Calculated properties

When Pb3Hg2ZnS6 [P3m1] is calculated with MS0, the mean electron mass is 0.17 electron masses.
When Sc2Si2O7 [P2_1/c] is calculated with HSE06, the calculated least direct gap is 6.69 eV.
We ran r2SCAN+rVV10 on AlCr2Te4 [Fd-3m] and found that its states at the Fermi level per eV per atom of its element (Al 3p) is 0.14, its states at the Fermi level per eV per atom of its element (Cr 3d) is 0.58, its states at the Fermi level per eV per atom of its element (Te 5s) is 0.044 and its states at the Fermi level per eV per atom of its element (Te 5p) is 0.17.
We ran r2SCAN with spin–orbit coupling on Co5Ir [Pmmn] and found that its magnetic anisotropy constant is 1.43 MJ/m³, its magnetic anisotropy energy is 0.12 meV per magnetic atom, its magnetic anisotropy field is 2.1 T, its magnetic hardness parameter is 0.77, its bound on the energy product is 604 kJ/m³ and its spin magnetisation is 1.74 T.
When K3NaSn3Se8 [P4/nbm] is calculated with BEEF-vdW, the energy of formation is -0.81 eV per atom.
When BaZrN2 (001) [P4/nmm] grown on LiF (100) [Fm-3m] is calculated with r2SCAN+rVV10 with HSE06 band edges, the valence offset (film less substrate) is 5.14 eV and the conduction offset (film less substrate) is -4.73 eV.
When Ba0.5Sr0.5TiO3/SrSn0.75Ti0.25O3 on SrTiO3(001) is calculated with a dielectric-dependent hybrid with spin–orbit coupling, the hole barrier from the first layer into the second is 0.795 eV, the calculated first layer's gap is 3.300 eV and the calculated second layer's gap is 5.517 eV.
When InMoIr2 [P4/mmm] is calculated with PBEsol, the density of states within about 0.2 eV of the Fermi level is 0.482 states/eV per atom, the mean Fermi velocity is 6.369 10⁵ m/s, the shear modulus (Hill average) is 113.7 GPa, the Young's modulus (Hill average) is 295.9 GPa, the elastic constant C11 is 477.0 GPa and the elastic constant C12 is 111.8 GPa.
We ran HSE06 on interstitial H neighboring interstitial H in cuprite Cu2O (remark: the host may rearrange around H_i–H_i(-2)) and found that its transition level above valence band (0/-2) is 1.87 eV and its transition level below conduction band (0/-2) is 0.16 eV.
We ran r²SCAN on SrTm2S4 [Pnma] and found that its elastic constant (C11) is 105 GPa, its elastic constant (C12) is 37.2 GPa, its elastic constant (C13) is 42.2 GPa, its elastic constant (C22) is 139 GPa, its elastic constant (C23) is 47.0 GPa and its elastic constant (C33) is 131 GPa.
When a (001)-oriented Hf4CuSi4 surface [C2/m] is calculated with r²SCAN, the work function is 4.14 eV.
We ran PET-OMat-S (machine-learned potential) on CdInAlSe3Te [P1] and found that its shear modulus (Hill average) is 16.61 GPa, its Young's modulus (Hill average) is 41.44 GPa, its Poisson's ratio (Hill average) is 0.247, its longitudinal speed of sound in a polycrystal is 3.188 km/s, its transverse speed of sound in a polycrystal is 1.847 km/s and its elastic Debye temperature is 196.1 K.